Calculated properties

## ZrNbTc2 (space group P4/mmm, no. 123)
r2SCAN meta-GGA results
nearest neighbours (Nb–Tc): 2.75 Å
nearest neighbours (Zr–Tc): 2.84 Å

## TiPdSn (space group P63/mmc, no. 194)
r2SCAN meta-GGA results
nearest neighbours (Pd–Sn): 2.64 Å
nearest neighbours (Ti–Ti): 2.93 Å

## La3Pd2Sn4 (space group C2/m, no. 12)
r2SCAN meta-GGA results
nearest neighbours (Pd–Sn): 2.61 Å
nearest neighbours (La–Pd): 3.27 Å
nearest neighbours (La–Sn): 3.39 Å

## Rb4KTl3Br8 (space group R-3m, no. 166)
r²SCAN+rVV10 results
nearest neighbours (K–Br): 3.30 Å
nearest neighbours (Tl–Br): 3.33 Å
nearest neighbours (Rb–Br): 3.39 Å

## Pd8AuBi2 (space group Imm2, no. 44)
r2SCAN meta-GGA results
nearest neighbours (Pd–Pd): 2.65 Å
nearest neighbours (Pd–Bi): 2.73 Å
nearest neighbours (Pd–Au): 2.78 Å

## Hf2CuZn (space group Amm2, no. 38)
r2SCAN meta-GGA results
nearest neighbours (Cu–Zn): 2.51 Å
nearest neighbours (Hf–Cu): 2.78 Å
nearest neighbours (Hf–Zn): 2.78 Å

## Ra3CaF8 (space group I4/mmm, no. 139)
r2SCAN meta-GGA results
nearest neighbours (Ca–F): 2.46 Å
nearest neighbours (Ra–F): 2.73 Å

## NbRhPt14 (space group P4/mmm, no. 123)
r2SCAN meta-GGA results
nearest neighbours (Nb–Pt): 2.75 Å
nearest neighbours (Pt–Pt): 2.75 Å
nearest neighbours (Rh–Pt): 2.76 Å

## cubic sodium selenoantimonate
r²SCAN+rVV10 results
nearest neighbours (Sb–Se): 2.49 Å
nearest neighbours (Na–Se): 3.05 Å

## YCuP2 (space group P4/nmm, no. 129)
r2SCAN meta-GGA results
nearest neighbours (Cu–P): 2.38 Å
nearest neighbours (P–P): 2.63 Å
nearest neighbours (Y–P): 2.86 Å

## MgNiCuSn (space group F-43m)
r2SCAN meta-GGA results
nearest neighbours (Cu–Sn): 2.69 Å
nearest neighbours (Mg–Ni): 2.69 Å
nearest neighbours (Ni–Sn): 2.69 Å

## Sr(SH)I (space group P63mc, no. 186)
r²SCAN+rVV10 results
nearest neighbours (H–S): 1.34 Å
nearest neighbours (Sr–S): 2.94 Å
nearest neighbours (H–I): 3.19 Å

## FeAl3Si2 (space group I4cm)
r2SCAN meta-GGA results
nearest neighbours (Fe–Al): 2.30 Å
nearest neighbours (Fe–Si): 2.49 Å

## double perovskite Ba2ZnUO6
r2SCAN meta-GGA results
nearest neighbours (U–O): 2.08 Å
nearest neighbours (Zn–O): 2.12 Å
nearest neighbours (Ba–O): 2.97 Å

## K4Be3O5 (space group C2/c)
r2SCAN meta-GGA results
nearest neighbours (Be–O): 1.52 Å
nearest neighbours (K–O): 2.57 Å

## Ca2Pt4Ga3Sn (space group P-4m2, no. 115)
r2SCAN meta-GGA results
nearest neighbours (Pt–Ga): 2.46 Å
nearest neighbours (Pt–Sn): 2.64 Å
nearest neighbours (Ca–Pt): 3.21 Å

## Rb3Tl2NpSe6 (space group C2/m, no. 12)
r²SCAN+rVV10 results
nearest neighbours (Np–Se): 2.84 Å
nearest neighbours (Tl–Se): 2.95 Å
nearest neighbours (Rb–Se): 3.39 Å

## Y3HfP4 (space group Cmmm, no. 65)
r2SCAN meta-GGA results
nearest neighbours (Hf–P): 2.69 Å
nearest neighbours (Y–P): 2.77 Å

## CsCuRhBr6 (space group C2)
r²SCAN+rVV10 results
nearest neighbours (Cu–Br): 2.43 Å
nearest neighbours (Rh–Br): 2.47 Å
nearest neighbours (Cs–Br): 3.54 Å

## copper(II) selenite (space group P21/c, no. 14)
r2SCAN meta-GGA results
nearest neighbours (Se–O): 1.68 Å
nearest neighbours (Cu–O): 1.93 Å

## NiRuP (space group P4/nmm, no. 129)
r2SCAN meta-GGA results
nearest neighbours (Ru–P): 2.27 Å
nearest neighbours (Ni–P): 2.30 Å

## sodium tetrahydroxyborate (space group P212121, no. 19)
r2SCAN meta-GGA results
nearest neighbours (H–O): 0.97 Å
nearest neighbours (B–O): 1.47 Å
nearest neighbours (Na–O): 2.32 Å

## Na3Er3ThTe8 (space group R-3m, no. 166)
r²SCAN+rVV10 results
nearest neighbours (Er–Te): 3.05 Å
nearest neighbours (Th–Te): 3.14 Å
nearest neighbours (Na–Te): 3.21 Å

## Sc5HfAl4 (space group P4/mmm, no. 123)
r2SCAN meta-GGA results
nearest neighbours (Sc–Al): 2.92 Å
nearest neighbours (Sc–Hf): 3.14 Å

## C8H10BaN4O8 (space group P-1, no. 2)
r²SCAN+rVV10 results
nearest neighbours (O–H): 0.98 Å
nearest neighbours (N–H): 1.04 Å
nearest neighbours (C–H): 1.08 Å
nearest neighbours (C–O): 1.24 Å
nearest neighbours (Ba–O): 2.69 Å

## ordered Ba0.5Ca0.5ZrO3 (space group Imm2, no. 44)
r2SCAN meta-GGA results
nearest neighbours (Zr–O): 2.08 Å
nearest neighbours (Ca–O): 2.44 Å
nearest neighbours (Ba–O): 2.58 Å

## ordered Mg3In0.8Al0.2 (space group P4/mmm, no. 123)
r2SCAN meta-GGA results
nearest neighbours (Mg–Al): 3.07 Å
nearest neighbours (Mg–Mg): 3.07 Å
nearest neighbours (Mg–In): 3.14 Å

## CsLaCo2Br8 (space group R-3, no. 148)
r²SCAN+U+rVV10 results
nearest neighbours (Co–Br): 2.34 Å
nearest neighbours (La–Br): 2.95 Å
nearest neighbours (Cs–Br): 3.86 Å

## phase III anhydrous sodium sulfate
r2SCAN meta-GGA results
nearest neighbours (S–O): 1.47 Å
nearest neighbours (Na–O): 2.32 Å

## C16H16I2O14Zn2 (space group C2, no. 5)
r²SCAN+rVV10 results
nearest neighbours (H–O): 0.96 Å
nearest neighbours (H–C): 1.08 Å
nearest neighbours (C–O): 1.24 Å
nearest neighbours (C–C): 1.39 Å
nearest neighbours (Zn–O): 1.98 Å
nearest neighbours (C–I): 2.10 Å

## MgZn2O3 (space group P-3m1, no. 164)
r2SCAN meta-GGA results
nearest neighbours (Mg–O): 2.10 Å
nearest neighbours (Zn–O): 2.13 Å

## AcFe2RhO6(O2) (space group P2/m, no. 10)
r²SCAN+U results
nearest neighbours (O–O): 1.35 Å
nearest neighbours (Fe–O): 1.85 Å
nearest neighbours (Rh–O): 1.96 Å
nearest neighbours (Ac–O): 2.51 Å